DFT results

## CoCuAuAgSn<sub>4</sub> [Cm]
PET-OMat-S (machine-learned potential) results
cell volume: 331.3 Å³
number of formula units Z: 2

## Ag<sub>14</sub>Mn<sub>2</sub>Te<sub>9</sub> [P-1]
r2SCAN+rVV10 results
cell volume: 629.0 Å³
number of atoms in the cell: 25

## Na<sub>2</sub>SiO<sub>3</sub> [Cmc2<sub>1</sub>]
r2SCAN+rVV10 results
cell volume (24 atoms): 302.2 Å³

## La2TeI4 [C2/m]
r2SCAN+rVV10 results
cell volume: 524.6 Å³
number of formula units Z: 2

## Sn<sub>4</sub>SSe<sub>3</sub> [Pm]
rev-vdW-DF2 results
cell volume: 212.8 Å³
number of formula units Z: 1

## Ru<sub>2</sub>GeSi [Fm-3m]
r2SCAN meta-GGA results
cell volume (16 atoms): 208.0 Å³
volume per atom: 13.00 Å³

## Na4CuTeO6 [C2/c]
r2SCAN meta-GGA results
cell volume: 565.9 Å³
number of atoms in the cell: 48

## YTa<sub>2</sub>O<sub>5</sub>N [P2<sub>1</sub>]
r2SCAN meta-GGA results
cell volume (Z = 8): 882.7 Å³

## VFe<sub>3</sub> [Fmmm]
MACE-MPA-0 (machine-learned potential) results
cell volume (Z = 4): 185.2 Å³
volume per atom: 11.58 Å³

## LaZnSi [I41md]
DFT (PBE) results
cell volume (12 atoms): 270.6 Å³

## Sn<sub>3</sub>S<sub>2</sub>Se [P-3m1]
optB88-vdW results
cell volume (6 atoms): 155.2 Å³
volume per atom: 25.87 Å³

## Sr<sub>2</sub>ZnN<sub>2</sub> [I4/mmm]
PET-MAD-S 1.6 (machine-learned potential) results
cell volume (10 atoms): 189.2 Å³
volume per atom: 18.92 Å³